First-principles data

crystal  symmetry  case  functional  remark  result
lanthanum yttrium oxide  No. 73  holes  r2SCAN + spin-orbit coupling  The holes are so heavy that they may hop rather than move in bands, which the calculation assumes  thermopower at 900 K for a doping level of 1e+18 cm⁻³ 847 μV/K; thermopower at 900 K for a doping level of 1e+19 cm⁻³ 648 μV/K; thermopower at 900 K for a doping level of 1e+20 cm⁻³ 450 μV/K; thermopower at 900 K for a doping level of 1e+21 cm⁻³ 254 μV/K
NaLaScSbO6  No. 7  -  DFT-r2SCAN  -  distance to the convex hull 3 meV atom⁻¹; E_coh per atom 5.69 eV/atom; calculated density 5.60 g/cc; ΔE_f with SOC -2.822 eV/atom
La2RuAgIn  No. 11  -  DFT-r2SCAN  -  DOS(E_F) 0.59 per eV per atom
In5Ga3As5Sb3  No. 160  biaxially strained by -2.4% in the (0001) plane  CHGNet 0.3.0+D3(BJ) (machine-learned potential)  doubtful: it relaxed to a cell whose proportions differ from the given one's by over 8%  energy difference ΔE with respect to the unstrained lattice 1.968 meV atom⁻¹; avg. in-plane stress (+ = tension) -0.559 GPa
LiHfPdIn  No. 216  -  DFT-HSE06  -  calculated smallest direct gap 1.60 eV; calculated band gap including spin-orbit coupling 0.73 eV; calculated smallest direct gap including spin–orbit coupling (SOC) 1.54 eV
Y4AuC2  No. 63  -  DFT-r2SCAN  -  Y 4d electron count per atom (filled states) 1.9; Au 5d electron count per atom (filled states) 9.6; centroid of the occupied Au 5d PDOS (E_F = 0) -5.04 eV; C 2p electron count per atom (filled states) 3.4; centroid of the occupied C 2p PDOS (E_F = 0) -1.49 eV
Mo(100)/1L SnS2 junction  -  -  r2SCAN+rVV10  the sheet didn't stay whole  unrelaxed separation energy per unit area 7.917 J m-2; vertical distance between the monolayer and the surface 1.306 angstrom; contact work function 3.893 eV; vacuum level (VL) shift due to the added sheet 1.750 eV
La2PdCuSi2  No. 187  -  DFT-r2SCAN  -  reflectivity at 450 nm 38 %; reflectivity at 550 nm 31 %; reflectivity at 633 nm 53 %; reflectivity at 650 nm 56 %